CoSn₄ (#125) (+1% biaxial strain parallel to (001)) was studied in AM05, where its direction-averaged in-plane stress σ_ip (positive for tension) equals 1.840 GPa.
Within DFT-HSE06, Y3Rh2Ag (P4/mmm) (-1.5% biaxial strain in the (001) plane) is found to have a direction-averaged in-plane stress σ_ip (positive for tension) of -2.119 GPa.